DFT results

marcasite-type NiSb₂(110)/antifluorite K₂Te(110) junction
functional: r2SCAN+rVV10
remark: this method failed a lab check: work of separation
work of separation: 0.588 J/m^2

orthorhombic PtO₂(100)/orthorhombic MoO₃(100) junction
functional: r2SCAN+rVV10
work of separation: 0.336 J/m^2
shortest interatomic distance across the interface: 2.00 angstrom
interface dipole potential: 0.294 eV

P63mc AlN(10-10) on P63/mmc AgAlO2(11-20)
functional: r2SCAN+rVV10
work of separation: 2.55 J/m^2
shortest interatomic distance across the interface: 1.83 angstrom
interface dipole potential: 0.723 eV

orthorhombic BaAg₂(011)/tetragonal Ti₂N(110) junction
functional: r2SCAN+rVV10
work of separation: 1.82 J/m^2
shortest interatomic distance across the interface: 2.71 angstrom
contact potential across the interface: -1.04 eV

Pb(111) coating on Ta₂Si(101)
functional: r2SCAN+rVV10
work of separation: 1.91 J/m^2
work of adhesion (lesser of the work of separation and twice the metal surface energy): 0.93 J/m^2
angle of contact: 0 degrees
metal–substrate distance: 2.16 angstrom

cubic Ar(110)/tetragonal CuGaS₂(110) junction
functional: r2SCAN+rVV10
work of separation: 0.177 J/m^2
shortest interatomic distance across the interface: 3.40 angstrom
interface dipole potential: -0.283 eV

cubic CdTe(110)/cubic ZnAl₂O₄(110) junction
functional: r2SCAN+rVV10
work of separation: 0.52 J/m^2
shortest interatomic distance across the interface: 2.22 angstrom
interface dipole potential: -0.59 eV

tetragonal ZrO₂(100)/cubic InSb(110) junction
functional: r2SCAN+rVV10
work of separation: 0.74 J/m^2
shortest interatomic distance across the interface: 2.19 angstrom
interface dipole potential: -1.25 eV

monoclinic PbTi₃O₇(001)/cubic BeS(111)B junction
functional: r2SCAN+rVV10
work of separation: 1.23 J/m^2
shortest interatomic distance across the interface: 1.54 angstrom
interface dipole potential: -2.09 eV

I4/mmm Ba4Sb2O(001) on P63/mmc MoTe2(0001)
functional: r2SCAN+rVV10
work of separation: 0.386 J/m^2
shortest interatomic distance across the interface: 3.52 angstrom
interface dipole potential: -0.515 eV

Re(0001) coating on NbN(001)
functional: r2SCAN+rVV10
work of separation: 3.09 J/m^2
work of adhesion (lesser of the work of separation and twice the metal surface energy): 3.09 J/m^2
angle of contact: 92 degrees
metal–substrate distance: 2.26 angstrom

hexagonal Mg(0001)/orthorhombic Ir₃Si₄(100) junction
functional: r2SCAN+rVV10
work of separation: 2.27 J/m^2
shortest interatomic distance across the interface: 2.67 angstrom
contact potential across the interface: -0.821 eV

Fm-3m PtSn2(111) on I-42m Ag2BaGeS4(100)
functional: r2SCAN+rVV10
remark: this method failed a lab check: work of separation
work of separation: 0.438 J/m^2

R-3 CaPtF6(12-32) on P63/mmc BN(0001)
functional: r2SCAN+rVV10
work of separation: 0.22 J/m^2
shortest interatomic distance across the interface: 2.56 angstrom
interface dipole potential: 0.13 eV

Nb(110) coating on LaScO₃(001)
functional: r2SCAN+rVV10
remark: this method failed a lab check: a work of adhesion's change between two substrates
work of separation: 2.08 J/m^2
work of adhesion (lesser of the work of separation and twice the metal surface energy): 2.08 J/m^2
angle of contact: 99 degrees

Fm-3m RbH(100) on Fd-3m Si(100)
functional: r2SCAN+rVV10
work of separation: 0.702 J/m^2
shortest interatomic distance across the interface: 1.52 angstrom
interface dipole potential: -1.72 eV

Pm-3m BaZrO3(100) on I-4 InPS4(100)
functional: r2SCAN+rVV10
work of separation: 0.24 J/m^2
shortest interatomic distance across the interface: 2.97 angstrom
interface dipole potential: -0.77 eV

trigonal La₂O₃(0001)/hexagonal Al₅C₃N(0001) junction
functional: r2SCAN+rVV10
work of separation: 0.795 J/m^2
shortest interatomic distance across the interface: 1.92 angstrom
interface dipole potential: -0.348 eV

bilayer ThNI
functional: r2SCAN+rVV10
work of separation: 0.275 J/m^2
shear stiffness: 17.7 GPa/nm
interlayer gap d_gap (nucleus to nucleus): 3.06 angstrom

Pnma SrIn2O4(100) on P63/mmc BN(0001)
functional: r2SCAN+rVV10
work of separation: 0.648 J/m^2
shortest interatomic distance across the interface: 1.49 angstrom
interface dipole potential: -1.06 eV

tetragonal Ga₂AsP(001) [zincblende (100)]/cubic SrO(100) junction
functional: r2SCAN+rVV10
work of separation: 0.868 J/m^2
shortest interatomic distance across the interface: 1.93 angstrom
interface dipole potential: 3.08 eV

rock-salt ThP(100)/trigonal Sc₂C(0001) junction
functional: r2SCAN+rVV10
work of separation: 1.81 J/m^2
shortest interatomic distance across the interface: 2.78 angstrom
contact potential across the interface: -1.40 eV

cubic La(111)/orthorhombic Cu₂CdGeS₄(010) junction
functional: r2SCAN+rVV10
remark: this method failed a lab check: work of separation
work of separation: 2.88 J/m^2

Au(111) coating on anatase-structured TiO₂(101)
functional: r2SCAN+rVV10
remark: this method failed a lab check: a work of adhesion's change between two substrates
work of separation: 0.58 J/m^2
work of adhesion (lesser of the work of separation and twice the metal surface energy): 0.58 J/m^2
angle of contact: 122 degrees
lab value: Au on TiO2: work of adhesion 0.54 J/m² ((110) face, solid metal particles, ultrahigh vacuum, GISAXS particle shape)